DFT results

r2SCAN predicts that NiRhP in P4/nmm has a root-mean-square displacement of nickel along the c axis at 298 K of 0.073 Å, a root-mean-square displacement of nickel perpendicular to the c axis at 298 K of 0.063 Å, a root-mean-square displacement of rhodium along the c axis at 298 K of 0.058 Å, a root-mean-square displacement of rhodium perpendicular to the c axis at 298 K of 0.078 Å, a root-mean-square displacement of phosphorus along the c axis at 298 K of 0.056 Å and a root-mean-square displacement of phosphorus perpendicular to the c axis at 298 K of 0.070 Å.
r2SCAN predicts that Ca$_5$N$_2$Se$_2$ in C2/m (temperature: 300 K) has an a-axis κ$_{ph}$ within one 100 nm crystallite of 1.6 W/(m K), a lattice thermal conductivity along the b axis within a single 100 nm grain of 1.6 W/(m K) and an intragranular κ$_{lat}$ along the c axis (grain size 100 nm) of 1.6 W/(m K).